{"compound": "rubidium aluminum titanium oxide RbAlTi₃O₈", "space_group": "Cm", "method": "DFT (r2SCAN)", "cell volume [Å³]": 297.7, "number of formula units Z": 2, "volume per atom [Å³]": 11.45}